Computed values

Compound; Symmetry; System; Method; Remark; Result
Cu2BeO4; I41/a, no. 88; -; the learned potential PET-MAD, at its own relaxed structure and not DFT's; -; "MLIP-relaxed volume 9.34 Å³ per atom; formation energy from a machine learning potential at its own optimized geometries -1.156 eV per atom; ΔE_MLIP vs. competing phases (all phases MLIP-relaxed) 154 meV/atom"
La2RhPtZn4; Amm2, no. 38; -; DFT (r2SCAN); -; "N(E_F) including spin-orbit coupling 0.45 per eV per atom; cohesive energy with SOC 3.67 eV per atom"
Zr6CuIn2; P-62m, no. 189; -; DFT (r2SCAN); metallic, and in good metals electrons carry most of the heat; "bulk/shear modulus ratio 2.04; speed of sound (longitudinal) 4.98 km s⁻¹; transverse speed of sound 2.71 km s⁻¹; average speed of sound 3.02 km s⁻¹; Debye temperature 322 K; amorphous limit of the lattice thermal conductivity 0.74 W/(m·K)"
Ca2HgUS6; R3, no. 146; -; hybrid DFT (HSE06); -; calculated band gap 2.37 eV
La6Bi2TeSe3; C2/m, no. 12; -; r²SCAN+rVV10; -; N(E_F) including spin-orbit coupling 0.44 per eV per atom
Sr7GeN6; Pbcn; Ge vacancy; r²SCAN with HSE06 band edges; -; "unpaired electron number in the q = +4 state 0.00; unpaired electron number in the q = +3 state 1; unpaired electron number in the q = +1 state 1; unpaired electron number in the q = 0 state 0.00; unpaired electron number in the q = -1 state 1; unpaired electron number in the q = -4 state 0.00"
K2Th2S5; Cmce, no. 64; -; r²SCAN+rVV10; -; total magnetic moment per atom 0.00 Bohr magnetons per atom
Ag3SeF; P21/c, no. 14; -; hybrid DFT (HSE06); -; "calculated min. direct gap 0.70 eV; bandgap calculated with spin–orbit coupling (SOC) 0.67 eV; calculated minimum direct band gap with spin-orbit coupling 0.69 eV"
HfZn3Al2Ga; C2/m, no. 12; -; r²SCAN+SOC; -; mean atomic volume 17.8 Å³ per atom
GaPbO3; P-31m, no. 162; -; PBE0-1/3+SOC; -; mean atomic volume 15.3 Å³ per atom
AlGaN (12.5% Al)/AlGaN (25% Al) heterojunction, strained to GaN (0001); -; -; HSE06+SOC; -; "band offset CBM(Al0.25Ga0.75N) − CBM(Al0.125Ga0.875N) 0.141 eV; calculated E_g(Al0.125Ga0.875N) 3.466 eV; calculated E_g(Al0.25Ga0.75N) 3.683 eV"
Y3Sb2S; Immm; -; r²SCAN+rVV10; -; N(E_F) including spin-orbit coupling 0.29 per eV per atom